Calculated properties

With r²SCAN, we obtain for Cs3ZnF6 in C2/m, no. 12 an energy above the convex hull of 6 meV/atom, a cohesive energy E_c of 3.49 eV atom⁻¹, a density of states at the Fermi energy of 0.50 per eV per atom, a bare Sommerfeld coefficient of 11.8 mJ/(mol K²) and a density of 4.65 g/cc.